Simulation summary

## Zn2TeSe (Cm), interstitial H
r2SCAN+rVV10 with HSE06 band edges results
(+/−) level relative to the valence band maximum: 1.06 eV
(+/−) level's depth below the conduction band minimum: 1.04 eV

## Na2BeB2O5 (C2/c, monoclinic), Si_B center
r2SCAN with HSE06 band edges results
(+/−) level relative to the valence band maximum: 4.67 eV
(+/−) level's depth below the conduction band minimum: 2.09 eV

## baddeleyite-type HfO2, Cu_i–C_O center
PBE0 results
remark: C_O–Cu_i(+5) may not be converged; the host may rearrange around C_O–Cu_i(+4); a level of C_O–Cu_i may be missing
(5+/4+) level relative to the valence band maximum: 2.86 eV

## xenotime YPO4, Ca_Y center
r2SCAN with HSE06 band edges results
remark: further charges may be stable
acceptor ionization energy (0/−): 1.20 eV
(0/−) level's depth below the conduction band minimum: 6.62 eV

## 2H-MoS2, I_S center
r2SCAN+rVV10 with HSE06 band edges results
(+/0) level relative to the valence band maximum: 1.04 eV
donor ionization energy (+/0): 0.44 eV
acceptor ionization energy (0/−): 1.35 eV
(0/−) level's depth below the conduction band minimum: 0.12 eV

## Mg2ZnO3 (Cmc21, orthorhombic), V_O center, Wyckoff position 4a (0, 0.33, 0.89)
HSE06 results
remark: further charges may be stable
(2+/+) level relative to the valence band maximum: 2.04 eV
(2+/+) level's depth below the conduction band minimum: 2.25 eV
(+/0) level relative to the valence band maximum: 2.29 eV
donor ionization energy (+/0): 2.01 eV

## CuMgInTe3 (Cm, monoclinic), N_Te center, Wyckoff position 2a (0.84, 0, 0.6)
DD-RSH-CAM results
acceptor ionization energy (0/−): 0.69 eV
(0/−) level's depth below the conduction band minimum: 1.16 eV

## CuScHfS4 (Imma, orthorhombic), V_Cu center
DD-RSH-CAM results
acceptor ionization energy (0/−): 0.01 eV
(0/−) level's depth below the conduction band minimum: 1.18 eV

## LiInMo3O8 (P3m1), N on O's site, site 3d at 0.5 0.5 0.32
HSE06 results
(+/0) level relative to the valence band maximum: 0.46 eV
donor ionization energy (+/0): 2.22 eV
acceptor ionization energy (0/−): 1.07 eV
(0/−) level's depth below the conduction band minimum: 1.61 eV

## ordered Cd0.25Zn0.75Se (P-43m, cubic), Zn_i center
HSE06 results
remark: further charges may be stable
(2+/+) level relative to the valence band maximum: 2.02 eV
(2+/+) level's depth below the conduction band minimum: 0.07 eV
(+/0) level relative to the valence band maximum: 2.08 eV
donor ionization energy (+/0): 0.02 eV

## amorphous Y40O60, B_i center, mean across sites
r2SCAN results
remark: the same calculation in HSE06 failed its lab check; a learned potential made the glass
(3+/2+) level relative to the valence band maximum: 3.30 eV
(2+/+) level relative to the valence band maximum: 2.86 eV
(3+/+) level relative to the valence band maximum: 3.08 eV

## Ba3InSe4Br (I4/mcm, tetragonal), vanadium on the In site
r2SCAN+rVV10 with HSE06 band edges results
(2+/+) level relative to the valence band maximum: 0.80 eV
(2+/+) level's depth below the conduction band minimum: 2.35 eV
(+/0) level relative to the valence band maximum: 1.50 eV
donor ionization energy (+/0): 1.65 eV
acceptor ionization energy (0/−): 2.15 eV
(0/−) level's depth below the conduction band minimum: 1.00 eV

## SnTe3O8 (Ia-3, cubic), Te_Sn center
HSE06 results
remark: further charges may be stable
(2+/0) level relative to the valence band maximum: 2.31 eV
(2+/0) level's depth below the conduction band minimum: 2.34 eV

## Bi2O2(SeO4) (Ccce, orthorhombic), F_O center, Wyckoff site 8h, x = 0.25, y = 0, z = 0.01
HSE06 results
(+/−) level relative to the valence band maximum: 2.48 eV
(+/−) level's depth below the conduction band minimum: 1.05 eV

## ordered Hf0.5Zr0.5O2 (Pc, monoclinic), Ta_Hf–Al_Zr center, ordered arrangement of the alloy atoms
PBE0 results
(+/0) level relative to the valence band maximum: 1.27 eV
acceptor ionization energy (0/−): 5.30 eV
(−/2−) level relative to the valence band maximum: 5.57 eV

## Na2AuSb (Cmcm, orthorhombic), Cr_Na center
HSE06 results
(+/0) level relative to the valence band maximum: 0.15 eV
donor ionization energy (+/0): 0.52 eV

## orthorhombic SiS2 (Ibam), Cl on S's site
DD-RSH-CAM results
(+/0) level relative to the valence band maximum: 2.65 eV
donor ionization energy (+/0): 2.26 eV
acceptor ionization energy (0/−): 3.52 eV
(0/−) level's depth below the conduction band minimum: 1.39 eV

## β-Si3N4, Ti_Si–C_Si center
HSE06 results
remark: some electrons of C_Si–Ti_Si(-4) may be the host's own; C_Si–Ti_Si(-4) may not be converged
(3−/4−) level relative to the valence band maximum: 5.52 eV
(3−/4−) level's depth below the conduction band minimum: 0.25 eV

## In2Ge2O7 (Fd-3m, cubic), In_Ge center
HSE06 results
(+/−) level relative to the valence band maximum: 1.27 eV
(+/−) level's depth below the conduction band minimum: 1.81 eV

## Sr3Ga2P4 (C2/c), P vacancy, site 8f at 0.16 0.08 0.58
HSE06 results
remark: further charges may be stable
(3+/2+) level relative to the valence band maximum: 0.15 eV
(3+/2+) level's depth below the conduction band minimum: 1.62 eV
(2+/+) level relative to the valence band maximum: 0.22 eV
(2+/+) level's depth below the conduction band minimum: 1.55 eV
(+/0) level relative to the valence band maximum: 0.97 eV
donor ionization energy (+/0): 0.81 eV

## orthorhombic-I ZrO2 (Pbca, orthorhombic), Zr_i center
HSE06 results
remark: further charges may be stable
(5+/4+) level relative to the valence band maximum: 0.41 eV
(5+/4+) level's depth below the conduction band minimum: 4.96 eV
(4+/3+) level relative to the valence band maximum: 3.50 eV
(4+/3+) level's depth below the conduction band minimum: 1.88 eV
(3+/2+) level relative to the valence band maximum: 3.79 eV
(3+/2+) level's depth below the conduction band minimum: 1.59 eV

## La2O2Se (P-3m1, trigonal), Mg_La center
HSE06 results
remark: further charges may be stable
acceptor ionization energy (0/−): 0.34 eV
(0/−) level's depth below the conduction band minimum: 3.04 eV

## CaMg3SiN4 (I41/a, tetragonal), V_N center, crystallographic site 16f, atomic coordinates (0.1, 0.42, 0.45)
DD-RSH-CAM results
remark: further charges may be stable
(3+/2+) level relative to the valence band maximum: 1.06 eV
(3+/2+) level's depth below the conduction band minimum: 3.30 eV
(2+/+) level relative to the valence band maximum: 1.48 eV
(2+/+) level's depth below the conduction band minimum: 2.87 eV
(+/0) level relative to the valence band maximum: 3.99 eV
donor ionization energy (+/0): 0.37 eV

## pyrite-type SnO2 (Pa-3), C on O's site
r2SCAN with HSE06 band edges results
remark: further charges may be stable
(4+/3+) level relative to the valence band maximum: 2.48 eV
(4+/3+) level's depth below the conduction band minimum: 0.09 eV
(3+/2+) level relative to the valence band maximum: 2.52 eV
(3+/2+) level's depth below the conduction band minimum: 0.05 eV
(2+/+) level relative to the valence band maximum: 2.54 eV
(2+/+) level's depth below the conduction band minimum: 0.02 eV

## Si-I, Cu_i–Zn_Si center
r2SCAN results
(+/0) level relative to the valence band maximum: -0.04 eV
acceptor ionization energy (0/−): 0.22 eV

## ordered Cd0.2Zn0.8Se (I-4m2, tetragonal), Fe_Zn center, 4e site (0, 0, 0.39)
HSE06 results
(+/0) level relative to the valence band maximum: 0.29 eV
donor ionization energy (+/0): 1.82 eV

## Ga2SbSe4 (P4/nnc, tetragonal), F_Se center
r2SCAN+rVV10 with HSE06 band edges results
(+/−) level relative to the valence band maximum: 1.55 eV
(+/−) level's depth below the conduction band minimum: 0.93 eV

## BaZnP2O7 (P-1, triclinic), K_Ba center
r2SCAN with HSE06 band edges results
remark: further charges may be stable
acceptor ionization energy (0/−): 1.49 eV
(0/−) level's depth below the conduction band minimum: 5.02 eV

## natrotantite (Na2Ta4O11), W_Ta center, Wyckoff site 6b, x = 0, y = 0, z = 0
HSE06 results
(+/0) level relative to the valence band maximum: 3.82 eV
donor ionization energy (+/0): 1.19 eV
acceptor ionization energy (0/−): 4.22 eV
(0/−) level's depth below the conduction band minimum: 0.79 eV
(−/2−) level relative to the valence band maximum: 4.58 eV
(−/2−) level's depth below the conduction band minimum: 0.43 eV

## ZnInGaO4 (R3m, rhombohedral), Hf_Zn center
HSE06 results
remark: further charges may be stable
(2+/+) level relative to the valence band maximum: 2.92 eV
(2+/+) level's depth below the conduction band minimum: 0.11 eV
(+/0) level relative to the valence band maximum: 3.00 eV
donor ionization energy (+/0): 0.03 eV

## CuBSeS (Cc), Cu vacancy
r2SCAN with HSE06 band edges results
acceptor ionization energy (0/−): 0.07 eV
(0/−) level's depth below the conduction band minimum: 2.31 eV

## wurtzite GaN (P63mc), Ca on Ga's site next to Mn on Ga's site
HSE06 results
(+/0) level relative to the valence band maximum: 0.85 eV
donor ionization energy (+/0): 2.35 eV
acceptor ionization energy (0/−): 1.35 eV
(0/−) level's depth below the conduction band minimum: 1.85 eV
(−/2−) level relative to the valence band maximum: 2.42 eV
(−/2−) level's depth below the conduction band minimum: 0.77 eV